DFT results

Crystal  Symmetry  Case  Method  Remark  Result  experimental value
zinc iodate (100) surface  Pa-3  -  r²SCAN  -  surface ionization energy 6.58 eV  -
In2Ga2STe5 (010) surface  Cm  film thickness 4.2 Å  PBEsol  -  surface ionization energy 5.59 eV  -
erbium oxide hydroxide (10-1) surface  P2_1/m  outermost layer H, subsurface O, from the bulk band edges  r²SCAN  4f levels left out  surface ionization energy 5.82 eV  -
mullite-type YMn2O5 (100) surface  -  outermost layer O, subsurface O and Y, from the bulk band edges  HSE06  -  surface ionization energy 6.48 eV  -
Rb2HfS3 (010) surface  Pnma  -  r²SCAN+rVV10  -  surface ionization energy 4.06 eV  -
yttrium thiophosphate (112) surface  I4_1/acd  outermost layer S, subsurface a half-occupied layer of S and S, from the bulk band edges  r²SCAN  -  surface ionization energy 6.78 eV  -
CuGa2AsSe2 (010) surface  Cmc2_1  film thickness 3.4 Å  HSEsol  -  surface ionization energy 5.85 eV  -
LiBrO4·H2O (101) surface  C2/c  outermost layer a half-occupied layer of O, subsurface a half-occupied layer of O and H, from the bulk band edges  HSE06  -  surface ionization energy 9.54 eV  -
La2O2(O2)  C2/m  (11-1) facet, outermost layer O, subsurface O and La, from the bulk band edges  HSE06  -  surface ionization energy 6.13 eV  -
layered lithium niobite (10-10) surface  -  outermost layer Nb (out of NbO2), subsurface 2 O (out of NbO2) and 2 Li, from the bulk band edges  HSE06  -  surface ionization energy 3.76 eV  -
Ag2Mg5Cd3I18  C2  (001) surface  r²SCAN+rVV10  -  surface ionization energy 6.38 eV  -
Ru2Ge3  P-4c2  (102) surface, ending in Ge over Ge and 2 Ru, from the bulk band edges  HSE06  -  surface ionization energy 4.16 eV  -
Pb2PdCl6 (001) surface  P2_1/c  film thickness 4.0 Å  HISS+SOC  -  surface ionization energy 8.14 eV  -
cubic barium tin oxide (110) surface  Pm-3m  outermost layer a half-occupied layer of O, subsurface BaSnO, from the bulk band edges  r²SCAN  -  surface ionization energy 6.79 eV  BaSnO3 (Pm-3m): surface ionisation energy = 7.01 eV
2H-CuAlO2  P63/mmc  (21-30) surface, ending in CuO2 over 2 Al, from the bulk band edges  HSE06  -  surface ionization energy 5.44 eV  -
barium hexafluoroplatinate(IV)  R-3m  (11-20) facet, outermost layer 2 F, subsurface BaPtF2, from the bulk band edges  r²SCAN  -  surface ionization energy 8.09 eV  -
dimagnesium silicide (110) surface  Fm-3m  outermost layer a half-occupied layer of Mg2Si, subsurface Mg2Si, from the bulk band edges  r²SCAN  -  surface ionization energy 3.81 eV  -
Ba4Sn3O10  I4/mmm  (105) surface, ending in half a plane of Ba2O over O, from the bulk band edges  HSE06  -  surface ionization energy 5.40 eV  -
BiAuCl6 (1-11) surface  P-1  outermost layer Cl, subsurface a half-occupied layer of Au and 3 Cl, from the bulk band edges  HSE06  -  surface ionization energy 8.67 eV  -
Pb2SnSTe2 (11-20) surface  P3m1  film thickness 6.6 Å  HISS  -  surface ionization energy 4.94 eV  -
V2CdBr6  -  neutral vacancy on the bromine sublattice (next to 3 V) in a sheet, 27-atom simulation cell  HSE06  not the ground state  ionization energy 5.02 eV  -
ordered Cd0.5Zn0.5Se (11-3) surface  Cm  outermost layer CdZnSe2, subsurface CdZnSe2, from the bulk band edges  r²SCAN+rVV10  -  surface ionization energy 5.94 eV  -
La4Ga6O15 (110) surface  Ima2  outermost layer a half-occupied layer of Ga, subsurface O, from the bulk band edges  r²SCAN  -  surface ionization energy 6.28 eV  -
BaAg2HfSe4 (010) surface  I222  film thickness 11.4 Å  sX-LDA  -  surface ionization energy 6.32 eV  -